formula; space group; functional; N(E_F) [per eV per atom]
orthorhombic AgAlZr; #63; DFT (r2SCAN); 0.44
orthorhombic FeGaMn14; #65; DFT (r2SCAN); 0.65
NbNiAuZn; P4mm; DFT (r2SCAN); 0.68
hexagonal AgAuZn; #187; DFT (r2SCAN); 0.27
monoclinic CoSc2; #12; DFT (r2SCAN); 0.60
monoclinic ordered NiAs0.5P0.5; #14; DFT (r2SCAN); 0.36
monoclinic SnTe5Y5; #12; r²SCAN+rVV10; 0.22
monoclinic GaIr2Zn3; #15; DFT (r2SCAN); 0.37
tetragonal MgOY2Zr; #123; DFT (r2SCAN); 0.60
orthorhombic GeRh3Ti2; #65; DFT (r2SCAN); 0.84
monoclinic Ca4InIr; #15; DFT (r2SCAN); 0.39
Ta3Mo7; C2/m; DFT (r2SCAN); 0.46
orthorhombic FIn; #62; r²SCAN+rVV10; 0.074
orthorhombic Ni4Sn4Y3; #71; DFT (r2SCAN); 0.66
LaNi4Ge2; R-3m; DFT (r2SCAN); 0.79
La2NiRh3Ga4; P-4m2; DFT (r2SCAN); 0.60